Computed values

[r²SCAN] Ba2SrSc2O6 [I4/mmm]: vibrational free energy (50 K) = 51 meV/atom, vibrational free energy (100 K) = 49 meV/atom, vibrational free energy (200 K) = 36 meV/atom, vibrational free energy (298 K) = 14 meV/atom, vibrational free energy (600 K) = -90 meV/atom, vibrational free energy (1000 K) = -287 meV/atom
[r2SCAN+rVV10] AgHg2InS4 [I-42m]: vibrational free energy (50 K) = 27 meV/atom, vibrational free energy (100 K) = 20 meV/atom, vibrational free energy (200 K) = -8 meV/atom, vibrational free energy (298 K) = -45 meV/atom, vibrational free energy (600 K) = -204 meV/atom, vibrational free energy (1000 K) = -474 meV/atom